Crystal; Space group; Method; Average electron effective mass [m_0]
Rb4BaAs2Se; I4/mcm, No. 140; r2SCAN+rVV10; 0.61